Computed values

compound & symmetry & method & result \\
\hline
Pb$_2$SeS$_3$ & Fmm2, No. 42 & PBEsol & unit cell volume 569.8 Å³; number of formula units Z 4 \\
Sr3Ca3Pt3Ag2Au & C2 & r²SCAN & cell volume 630.4 Å³; number of atoms in the cell 24 \\
K$_2$SO$_4$ & Cmc2$_1$, No. 36 & PBE & unit cell volume 501.8 Å³; number of formula units Z 4 \\
SiO$_2$ & P6$_3$22, No. 182 & Tersoff (force field) & volume of the unit cell (12 atoms) 198.0 Å³ \\
Na3F2 & P-3m1 & PBE & cell volume (5 atoms) 85.75 Å³; volume per atom 17.15 Å³ \\
YGaN2 & P3m1 & PET-OMAD-S (machine-learned potential) & volume of the conventional unit cell 116.5 Å³; number of atoms in the cell 8 \\
La$_2$NF & R-3m, No. 166 & r²SCAN & volume of the unit cell (hexagonal axes) 219.8 Å³; number of formula units Z 3; volume per atom 18.32 Å³ \\
inverse perovskite AlSc$_3$C & - & r²SCAN & volume of the conventional unit cell (Z = 1) 91.25 Å³; volume per atom 18.25 Å³ \\
TiAg & Pm-3m & PET-OMat-S (machine-learned potential) & volume of the unit cell 35.42 Å³; number of formula units Z 1 \\
cubic perovskite ZrPbO$_3$ & - & LDA & volume of the unit cell 69.35 Å³; number of atoms in the cell 5 \\
Be$_4$Cu$_3$Ni & Im-3m, No. 229 & r²SCAN & unit cell volume 149.4 Å³; number of formula units Z 2; volume per atom 9.340 Å³ \\
Pd2ZnAl & P4/mmm & PET-OMat-S (machine-learned potential) & conventional cell volume 58.08 Å³; number of formula units Z 1 \\
Pt$_3$RuZr$_2$Si$_4$ & P-4m2, No. 115 & r²SCAN & volume of the unit cell (10 atoms) 159.8 Å³ \\
Sn2OI2 & C2/m & HSE06+D3 & unit cell volume (Z = 4) 605.4 Å³ \\
YNb3C3 & P4/mmm & r²SCAN & volume of the unit cell (Z = 2) 193.5 Å³ \\
B$_2$Ga$_2$Al$_3$P$_7$ & R3m, No. 160 & r²SCAN & volume of the conventional unit cell (hexagonal axes) 755.0 Å³; number of atoms in the cell 42 \\